First-principles data

[r²SCAN] V4Mo4Cr (No. 139): bulk elastic modulus = 211 GPa
[r²SCAN] La3Cu3Sb4 (I-43d): bulk elastic modulus = 74 GPa
[r²SCAN] Y2NiAu3Al4 (No. 115): bulk elastic modulus = 114 GPa
[r²SCAN] AgMg2F5 (No. 63): bulk elastic modulus = 77 GPa
[r²SCAN] Bi2Cu2O2TeSe (No. 99): bulk elastic modulus = 80 GPa
[r²SCAN] LuInO3 (No. 148): bulk elastic modulus = 170 GPa
[GGA-PBE] antigorite (Mg48Si34O85(OH)62): bulk elastic modulus = 57 GPa
[r²SCAN] GeIrO4 (No. 65): bulk elastic modulus = 267 GPa